Computed values

Q: What does r2SCAN meta-GGA give for ZrMn₆Sn₆ [P6/mmm, hexagonal]?
A: The compression modulus is 70 GPa.

Task: estimate the HSE06 hybrid DFT result for RhSiTe₃ [R3̄, rhombohedral].
Answer: theoretical bandgap energy 0.8 eV

Task: estimate the r²SCAN with HSE06 band edges result for the boron vacancy in Ba₂BN₂F [Pnma, orthorhombic] (in the growth that favours it most).
Answer: formation energy E_f of the defect with charge +3 for a Fermi level at the top of the valence band -2.34 eV, formation energy E_f of the defect with charge +2 for a Fermi level at the top of the valence band -2.21 eV, formation energy E_f of the defect with charge +1 for a Fermi level at the top of the valence band -1.17 eV, formation energy E_f of the defect with charge 0 for a Fermi level at the top of the valence band 1.20 eV, formation energy E_f of the defect with charge -1 for a Fermi level at the top of the valence band 3.78 eV and formation energy E_f of the defect with charge -2 for a Fermi level at the top of the valence band 7.33 eV

Q: What does r2SCAN meta-GGA give for ZrNbZn [I4mm]?
A: The density ρ is 7.580 g cm⁻³, the nearest-neighbor distance averaged over all atoms is 2.861 angstrom, the length of lattice vector a is 2.899 angstrom, the length of lattice vector c is 13.01 angstrom and the mean bond length between the Nb site and its 13 nearest neighbours is 3.052 angstrom.

Task: estimate the r²SCAN+D3(BJ) result for Sc₂AsPSe₈ [C2, monoclinic].
Answer: theoretical E_g (direct) 0.710 eV

Q: What does HSE06 hybrid DFT give for Ag2GaSnS4 [I-4]?
A: The maximum absolute local magnetic moment on Sn (atomic-sphere integration) is 0.15 μ_B and the maximum absolute local magnetic moment on S (atomic-sphere integration) is 0.12 μ_B.

Task: estimate the r²SCAN+rVV10 result for ordered CaSn₀.₅Si₀.₅As₂ [I4̄, tetragonal].
Answer: formation enthalpy -0.6 eV atom⁻¹

Task: estimate the r2SCAN meta-GGA result for Al₆C₃N₂ [R3̄m, rhombohedral].
Answer: N-site V_zz -0.66 ×10²¹ V/m², (V_xx − V_yy)/V_zz at the N site 0.00, magnitude of C_Q(N) 0.327 MHz and highest-frequency N NQR line 0.245 MHz